With DFT-r2SCAN, we obtain for a (112)-oriented YCuSb2 surface (P4/nmm) a γ_surf of 0.77 J m⁻².
With DFT-r2SCAN, we obtain for the (10-10) surface of Zr7Pt3 (P63mc) a γ_surf of 1.61 J m⁻².
With DFT-r2SCAN, we obtain for a (011)-oriented Sn4(C2O4)(PO4)2 surface (P21/c) (outermost layer O, subsurface SnO, P and SnO) a γ_surf of 0.34 J m⁻².
Calculations on the (110) surface of Ta2MnFe (Fm-3m) (6.4 Å film) with PET-OMat-S (machine-learned potential) yield a γ_surf of 2.53 J m⁻².
Calculations on the (001) surface of NaW3Si6 (P4/mmm) with r2SCAN+rVV10 yield a γ_surf of 0.28 J m⁻².
With DFT-r2SCAN, we obtain for the (10-12) surface of BaPb3O4 (P-62c) a γ_surf of 0.54 J m⁻².
Calculations on a (101)-oriented Sr4Ca5 surface (I4/mmm) (outermost layer SrCa2, subsurface Sr2Ca) with DFT-r2SCAN yield a γ_surf of 0.46 J m⁻².
With DFT-r2SCAN, we obtain for a (001)-oriented La4FeCo3Si4 surface (P-42m) a γ_surf of 0.38 J m⁻².